Simulation summary

crystal & symmetry & theory & result \\
\hline
UK$_{2}$S$_{3}$ & C2/m, No. 12 & r2SCAN+rVV10 & magnetisation μ$_{0M}$ 0.14 T; degree of spin polarisation at the Fermi energy 100 % \\
Gd3Au4Al2 & C2/m & r²SCAN & distance between the nearest gold and aluminum atoms 2.57 Å; distance between the nearest gadolinium and gold atoms 3.01 Å \\
PtCoVTa & Pmmm, No. 47 & r²SCAN & V$_{zz}$(V) -1.85 ×10²¹ V/m²; EFG asymmetry parameter η at the V site 0.14 \\
LaZn2AsN & Cmcm & r²SCAN & ΔH$_{f}$ -0.7 eV atom⁻¹ \\